{"formula": "BaGe3Te2Se2", "sg": "Pm", "xc": "DFT (PBEsol)", "unit cell volume [Å³]": 220.9, "number of formula units Z": 1}
{"formula": "Ca2CsO6I", "sg": "R3", "xc": "DFT (r2SCAN)", "unit cell volume (hexagonal axes) [Å³]": 484.6, "number of formula units Z": 3, "volume per atom [Å³]": 16.15}
{"formula": "fcc sodium", "xc": "DFT (r2SCAN)", "unit cell volume (4 atoms) [Å³]": 150.9}
{"formula": "Cu2BaLi2P2", "sg": "R-3m", "xc": "DFT (r2SCAN)", "unit cell volume (hexagonal axes, Z = 3) [Å³]": 365.2, "volume per atom [Å³]": 17.39}
{"formula": "Pd2Co8Ni", "sg": "C2/m", "xc": "DFT (r2SCAN)", "unit cell volume [Å³]": 255.4, "number of formula units Z": 2}
{"formula": "NbTaC2", "sg": "R-3m", "xc": "DFT (PBE)", "unit cell volume (hexagonal axes) [Å³]": 133.8, "number of formula units Z": 3, "volume per atom [Å³]": 11.15}
{"formula": "BiMgCs", "sg": "P4/nmm", "xc": "DFT (r2SCAN)", "unit cell volume [Å³]": 231.4, "number of formula units Z": 2, "volume per atom [Å³]": 38.57}
{"formula": "water", "sg": "C222_1", "xc": "PBE+D3(BJ)", "unit cell volume (24 atoms) [Å³]": 204.6}
{"formula": "MoSeTe", "sg": "P-3m1", "xc": "PBE+D3(BJ)", "unit cell volume (Z = 2) [Å³]": 131.3}
{"formula": "PtAg3", "sg": "I4/mmm", "xc": "PET-MAD-S 1.6 (machine-learned potential)", "unit cell volume (8 atoms) [Å³]": 133.5, "volume per atom [Å³]": 16.69}
{"formula": "AgCuMg2Cs2Se4", "sg": "C2/m", "xc": "PET-OMat-S (machine-learned potential)", "unit cell volume [Å³]": 612.0, "number of formula units Z": 2}
{"formula": "BaSc2HfO6", "sg": "Pmc21", "xc": "MACE-MPA-0 (machine-learned potential)", "unit cell volume [Å³]": 259.9, "number of formula units Z": 2, "volume per atom [Å³]": 13.00}